crystal  space group  functional  result
Y$_3$PdNiCuSi$_3$  P-6  r²SCAN+rVV10  cell volume (Z = 1) 157.4 Å³
Ba2ScNbO6  P4/mmm  DFT (r2SCAN)  cell volume 140.7 Å³; number of formula units Z 1
SrPt$_2$Si$_2$  I4/mmm  DFT (PBE)  cell volume (Z = 2) 188.7 Å³; volume per atom 18.87 Å³
Li3FeCr2O6  C2/m  r²SCAN+U  cell volume (24 atoms) 212.6 Å³